DFT results

PET-OMAD-S (machine-learned potential) run on Al3In3P4As2 (P3m1) finished: lowest optical phonon at the zone centre (negative if imaginary) = 33.82 cm⁻¹, mean linear thermal expansion coefficient at 300 K = 1.393 10⁻⁶/K, mean Grüneisen parameter at 300 K = 0.183, heat capacity at constant pressure at 300 K = 266.8 J/(mol K), entropy at 298.15 K = 372.0 J/(mol K)
DFT (r2SCAN) run on SrPt2SnSb (P21/m) finished: energy above hull = 46 meV/atom, cohesive energy = 4.64 eV/atom, states at Fermi level = 0.41 per eV per atom, unenhanced Sommerfeld coefficient = 4.85 mJ/(mol K²), density = 10.18 g/cm³, formation energy with spin-orbit coupling = -0.820 eV/atom
r2SCAN+U+rVV10 run on RbCoFe2Cl8 (P-1) finished: energy above hull = 86 meV/atom, states at Fermi level = 0.62 per eV per atom, unenhanced Sommerfeld coefficient = 17.5 mJ/(mol K²), density = 2.85 g/cm³
PBEsol+DMFT run on Pd4PtAg4 (I4/mmm), [001] axis strained by +2%, remaining dimensions unchanged finished: electronic heat capacity coefficient γ = 10.278 mJ/(mol K²)
PBEsol+DMFT run on ScPtPdZn (I-4m2) finished: electronic heat capacity coefficient γ = 3.696 mJ/(mol K²)
PBEsol+DMFT run on SrNiZnGa (R3m), in the unit cell of SrAgZnGa finished: electronic heat capacity coefficient γ = 7.268 mJ/(mol K²)
r2SCAN, harmonic run on AgZn7 (Fm-3m) finished: ratio of the lowest phonon gap's upper edge to its lower (1 if there is no gap) by r2SCAN = 1, zero-point energy by r2SCAN = 22.0 meV per atom, vibrational entropy at 298 K by r2SCAN = 328.0 J/(mol K)
r2SCAN+U run on Sr4MnPdO8 (Cmmm) finished: energy above hull = 22 meV/atom, states at Fermi level = 0.12 per eV per atom, unenhanced Sommerfeld coefficient = 3.9 mJ/(mol K²), density = 5.69 g/cm³